Simulation summary

* Rb₂NaAlO₃ (C2/m): r2SCAN convex hull distance ΔE_hull 31 meV atom⁻¹, cohesive energy (E_coh) 4.22 eV/atom, theoretical density 3.70 g/cm³
* C₁₂H₂₁ClN₂O (P1̄): r2SCAN+rVV10 convex hull distance ΔE_hull 113 meV atom⁻¹, cohesive energy (E_coh) 4.43 eV/atom, theoretical density 1.30 g/cm³
* Ca2Cu3O4Br2 (I4/mmm): r2SCAN convex hull distance ΔE_hull 29 meV atom⁻¹, cohesive energy (E_coh) 4.35 eV/atom, theoretical density 4.44 g/cm³
* Li₄PuO₅ (I4/m): r2SCAN+U convex hull distance ΔE_hull 0.0 meV atom⁻¹, theoretical density 6.00 g/cm³ [expt.: density 5.84 g/cm³ (tetragonal)]